{"formula": "Bi2MgMnS4Cl2", "sg": "C2/m", "xc": "r2SCAN meta-GGA", "unit cell volume (Z = 2) [Å³]": 457.4, "volume per atom [Å³]": 22.87}
{"formula": "RhNi2YB", "sg": "P4/mmm", "xc": "r2SCAN meta-GGA", "unit cell volume (5 atoms) [Å³]": 66.80}
{"formula": "GdNHBr", "sg": "P63mc", "xc": "r2SCAN+rVV10", "volume of the unit cell [Å³]": 139.8, "number of formula units Z": 2}
{"formula": "Al6AgNiPt2", "sg": "P3m1", "xc": "MACE-MPA-0 (machine-learned potential)", "unit cell volume (10 atoms) [Å³]": 159.4}